According to PET-OMAD-S (machine-learned potential), SrCd (space group Pm-3m) has a cell volume V (2 atoms) of 62.41 Å³ and a volume per atom of 31.20 Å³.

At the HISS level, Zn4SeS2Te (space group Cm) shows a unit cell volume of 359.9 Å³ and a number of formula units Z of 2.

At the PBE level, mawsonite (Cu6Fe2S8Sn) shows a unit-cell volume (Z = 1) of 308.7 Å³.

At the PBE level, cubic perovskite LAO shows a unit cell volume of 55.34 Å³ and a number of formula units Z of 1.

According to r2SCAN+U, Cu2O4Pt (space group C2/m, #12) has a unit cell volume (Z = 2) of 155.0 Å³.

At the r2SCAN level, N3Nb2Ta4 (space group Cm, #8) shows a volume of the unit cell of 240.7 Å³ and a number of formula units Z of 2.

At the PET-OMat-S (machine-learned potential) level, Bi2F8Fe (space group C2/m, #12) shows a unit cell volume (22 atoms) of 334.1 Å³.

According to AM05, NSc2 (space group P-3m1, #164) has a cell volume V (3 atoms) of 47.60 Å³.

At the PBEsol level, CO2 (carbon dioxide) (space group C222_1, #20) shows a unit cell volume (Z = 8) of 189.8 Å³ and a volume per atom of 7.909 Å³.

According to r2SCAN+rVV10, Ba2N (dibarium nitride) (space group R-3m, #166) has a unit-cell volume (hexagonal axes) of 312.2 Å³, a number of formula units Z of 3 and a volume per atom of 34.69 Å³.

At the PET-OMAD-S (machine-learned potential) level, Hf2Pd3Pt3 (space group Fmmm, #69) shows a conventional cell volume of 499.5 Å³, a number of atoms in the cell of 32 and a volume per atom of 15.61 Å³.

At the r2SCAN level, Hf2O3Se (space group P2_1/c, #14) shows a unit-cell volume (24 atoms) of 317.8 Å³ and a volume per atom of 13.24 Å³.